Formula & Space group & Functional & Remark & Result \\
\hline
Si & P$\bar{6}$2m & DFT (r2SCAN) & - & conventional cell volume 125.7 Å³; number of atoms in the cell 9 \\
GaSb-I & - & PBE+D3(BJ) & - & conventional cell volume (Z = 4) 230.6 Å³ \\
In$_2$Ga$_2$N$_3$As & P3m1 & OFR2 & - & conventional cell volume 128.2 Å³; number of atoms in the cell 8 \\
SrHgBi & P63mc & hybrid DFT (HSE06) & doubtful & conventional cell volume (Z = 2) 195.7 Å³ \\
CsRbPdBr5Cl & Imm2 & SevenNet-0 (machine-learned potential) & - & conventional cell volume (18 atoms) 629.3 Å³; volume per atom 34.96 Å³ \\
KLa$_3$Hf$_4$Sb$_2$Te$_2$O$_{24}$ & P$\bar{3}$ & DFT (r2SCAN) & - & conventional cell volume (36 atoms) 534.6 Å³ \\
Ag$_{10}$PtAu & Fmmm & optB88-vdW & - & conventional cell volume 851.3 Å³; number of formula units Z 4 \\
Sc$_4$AuCd$_3$ & P4/mmm & DFT (r2SCAN) & - & conventional cell volume 169.4 Å³; number of formula units Z 1 \\
Ba$_2$MgMoO$_6$ & Fm$\bar{3}$m & DFT-PBE & - & conventional cell volume (40 atoms) 542.8 Å³ \\
CuIrNb$_2$O$_8$ & Imm2 & DFT (r2SCAN) & - & conventional cell volume 267.4 Å³; number of atoms in the cell 24 \\
montebrasite (LiAl(PO$_4$)(OH)) & - & DFT (r2SCAN) & - & conventional cell volume (18 atoms) 160.7 Å³ \\
TaRuNiAl & F$\bar{4}$3m & r2SCAN+rVV10 & - & conventional cell volume 223.2 Å³; number of atoms in the cell 16 \\
BaAu2InBi & I-4m2 & DFT-PBEsol & - & conventional cell volume 268.6 Å³; number of atoms in the cell 10 \\
MgPd$_2$Zn$_3$ & P6/mmm & DFT (LDA) & - & conventional cell volume 90.54 Å³; number of formula units Z 1; volume per atom 15.09 Å³ \\
K2NaAu3C6 & C2/m & DFT-PBEsol & - & conventional cell volume 515.4 Å³; number of atoms in the cell 24 \\
Li$_2$AgGe & F$\bar{4}$3m & PET-OMAD-S (machine-learned potential) & - & conventional cell volume 235.9 Å³; number of formula units Z 4 \\
PtS & P4$_2$/mmc & DFT (r2SCAN) & - & conventional cell volume 74.70 Å³; number of atoms in the cell 4; volume per atom 18.67 Å³ \\
In$_3$PAs$_2$ & P3m1 & DFT-PBEsol & - & conventional cell volume (6 atoms) 163.7 Å³; volume per atom 27.28 Å³ \\
K$_4$PdPtS$_4$ & Cm & N12 & - & conventional cell volume 489.5 Å³; number of atoms in the cell 20 \\
BaCaTl & I4mm & DFT-PBEsol & - & conventional cell volume 225.8 Å³; number of formula units Z 2; volume per atom 37.63 Å³ \\
BaLiSi & P63/mmc & hybrid DFT (HSE06) & - & conventional cell volume 174.7 Å³; number of formula units Z 2 \\
VTa$_2$W$_3$ & P4/mmm & DFT (r2SCAN) & - & conventional cell volume 96.27 Å³; number of atoms in the cell 6 \\
Zr4AgCu & C2/m & PET-OMAD-S (machine-learned potential) & - & conventional cell volume 236.2 Å³; number of atoms in the cell 12; volume per atom 19.68 Å³ \\
LuGe$_2$TaO$_6$ & P4/mmm & DFT-PBEsol & - & conventional cell volume (10 atoms) 135.7 Å³ \\